First-principles data

Crystal	Symmetry	Functional	Remark	Result
NbMoN₂	P6̄m2, #187	DFT-r2SCAN	-	unit cell volume (4 atoms) 41.92 Å³; volume per atom 10.48 Å³
Ag₇Zn₂InSb₂	Cmmm, #65	DFT-r2SCAN	-	unit cell volume (Z = 2) 460.6 Å³
Dy₆Ni₂Sn	Immm, #71	DFT-r2SCAN	-	unit cell volume 905.8 Å³; number of atoms in the cell 36
WMoO₆	P2₁, #4	PBE+U	-	unit cell volume (16 atoms) 231.0 Å³
BaMg₉Al₃	C2/m, #12	DFT-r2SCAN	-	unit cell volume (Z = 2) 600.6 Å³
K₂PtP₂	Cmcm, #63	optPBE-vdW	-	unit cell volume (20 atoms) 537.6 Å³
Sr₃Mg₂Bi₄	C2/m, #12	r²SCAN+rVV10	-	unit cell volume 599.8 Å³; number of atoms in the cell 18
Ba3ScFe2O9	P-3m1	CHGNet 0.3.0 (machine-learned potential)	-	unit cell volume 203.5 Å³; number of formula units Z 1; volume per atom 13.57 Å³
Hf₄Ge₄SeS₃	I4mm, #107	DFT-HSE06	-	unit cell volume 424.0 Å³; number of formula units Z 2; volume per atom 17.67 Å³
La₄ScIn₃O₁₂	P1̄, #2	MACE-MPA-0+D3(BJ) (machine-learned potential)	-	unit cell volume 278.3 Å³; number of formula units Z 1
InGeTaO6	P-31c	DFT-r2SCAN	-	unit cell volume (18 atoms) 204.5 Å³
Hf₂TiWSi₈	C222, #21	PET-OMAD-S (machine-learned potential)	-	unit cell volume 351.3 Å³; number of atoms in the cell 24
Zr4PbGe	Imma	DFT-HSE06	-	unit cell volume 523.2 Å³; number of formula units Z 4
Li₅InS₂	P4/nmm, #129	r²SCAN+rVV10	-	unit cell volume 266.7 Å³; number of atoms in the cell 16
Y₂C electride	-	DFT-PBEsol	-	unit cell volume (hexagonal axes, 9 atoms) 200.8 Å³; volume per atom 22.31 Å³
Ba₂AgAuBi₂	P6̄m2, #187	MACE-MPA-0 (machine-learned potential)	-	unit cell volume 201.2 Å³; number of atoms in the cell 6; volume per atom 33.53 Å³
cubic BaSnO3	Pm-3m	rigid-ion Morse (force field)	-	unit cell volume 70.21 Å³; number of formula units Z 1
AgHg₂GaS₄	I4̄2m, #121	BLYP	-	unit cell volume 423.2 Å³; number of formula units Z 2
Hg₃Cd₄SeTe₆	Cm, #8	PET-MAD-S 1.6 (machine-learned potential)	-	unit cell volume 963.2 Å³; number of atoms in the cell 28
Cs₂GaAlS₄	C2, #5	DFT-PBE	-	unit cell volume 525.0 Å³; number of formula units Z 2; volume per atom 32.81 Å³
Li₂GeO₃	Cc, #9	rigid-ion Morse (force field)	-	unit cell volume 261.0 Å³; number of formula units Z 4; volume per atom 10.88 Å³
TiSiC₂	R3m, #160	DFT-r2SCAN	-	unit cell volume (hexagonal axes) 140.5 Å³; number of formula units Z 3
NaLa₂TaSO₅	Pc, #7	MACE-MPA-0+D3(BJ) (machine-learned potential)	-	unit cell volume 324.6 Å³; number of atoms in the cell 20
CaCu4In2Sn	R-3m	HSEsol+SOC	-	unit cell volume (hexagonal axes) 459.2 Å³; number of atoms in the cell 24
Cr2GeO6	P21	r²SCAN+U+rVV10	-	unit cell volume (18 atoms) 168.5 Å³
BiTaS₄	Cmmm, #65	AM05	-	unit cell volume 293.1 Å³; number of formula units Z 2
NiSn	Cmcm, #63	BEEF-vdW	-	unit cell volume 136.2 Å³; number of formula units Z 4
AlP	I4mm, #107	PET-OMAD-S (machine-learned potential)	-	unit cell volume 69.62 Å³; number of formula units Z 2; volume per atom 17.40 Å³
C₂Si₃	R3m, #160	PET-OMat-S (machine-learned potential)	-	unit cell volume (hexagonal axes, 30 atoms) 354.3 Å³
TiFe₄Zn	F4̄3m, #216	DFT-PBEsol	doubtful	unit cell volume (24 atoms) 285.7 Å³; volume per atom 11.90 Å³
BaSrMgGa₂As₄	Cm, #8	DFT-r2SCAN	-	unit cell volume 450.2 Å³; number of atoms in the cell 18
Cu2ZnCl4	P-42m	DFT-PBEsol	-	unit cell volume 145.6 Å³; number of atoms in the cell 7